First-principles data

1. Al2PtTi [Fm-3m, No. 225]: DFT-PBEsol unit-cell volume (16 atoms) 236.0 Å³, volume per atom 14.75 Å³
2. TiFe6Ni5O16 [P2/m, No. 10]: DFT-r2SCAN cell volume 286.2 Å³, number of atoms in the cell 28
3. HfSe2 [P42/nmc]: PBE+D3(BJ) unit cell volume 139.1 Å³, number of formula units Z 2, volume per atom 23.19 Å³
4. P-AlTi3C: SevenNet-l3i5 (machine-learned potential) cell volume V (Z = 1) 73.10 Å³, volume per atom 14.62 Å³
5. InCoHo [Pnma, No. 62]: DFT-PBE unit-cell volume (Z = 4) 238.4 Å³, volume per atom 19.87 Å³
6. NiFr6Si2O8 [P-1, No. 2]: r2SCAN+U unit cell volume (Z = 1) 387.6 Å³
7. TiTaSi [P4/nmm, No. 129]: HISS cell volume 97.47 Å³, number of atoms in the cell 6
8. Zn15CdAg5Cu15Mg4 [R-3m, No. 166]: DFT-r2SCAN unit cell volume (hexagonal axes) 1664 Å³, number of formula units Z 3
9. BaCuTeO6 [P312]: SevenNet-0 (machine-learned potential) unit cell volume (Z = 1) 137.3 Å³
10. HgZn3S4 [I-42m]: DFT-r2SCAN volume of the unit cell (16 atoms) 335.7 Å³
11. Ni9PtFe2 [P-3m1, No. 164]: EAM (force field) unit-cell volume (12 atoms) 132.8 Å³, volume per atom 11.07 Å³
12. IrScMgSi [F-43m, No. 216]: WC cell volume 243.7 Å³, number of formula units Z 4, volume per atom 15.23 Å³
13. V3Bi2 [R-3m]: PET-MAD-S 1.6 (machine-learned potential) unit cell volume (hexagonal axes) 581.8 Å³, number of formula units Z 6
14. U4Ir4TlIn [P4/m]: PET-OMat-S (machine-learned potential) cell volume V (Z = 1) 210.2 Å³
15. Sb2AlP2As [I4/mmm, No. 139]: DFT-r2SCAN volume of the conventional unit cell (Z = 2) 249.2 Å³
16. Hf3V2Si3C [P63/mcm]: r2SCAN+rVV10 unit cell volume (18 atoms) 258.1 Å³, volume per atom 14.34 Å³